Calculated properties

Task: estimate the r2SCAN meta-GGA result for PrMnSi2 [Cmcm].
Answer: cell volume V 302.2 Å³ and number of atoms in the cell 16

Task: estimate the DFT-LDA result for PtCu3Sn4 [P2/m].
Answer: cell volume (8 atoms) 147.8 Å³

Task: estimate the GGA-PBEsol result for HfTiV2O8 [Cmm2].
Answer: conventional cell volume 252.2 Å³ and number of formula units Z 2

Q: What does GGA-PBEsol give for Au2CuIn [I4/mmm]?
A: The volume of the conventional unit cell is 132.7 Å³ and the number of atoms in the cell is 8.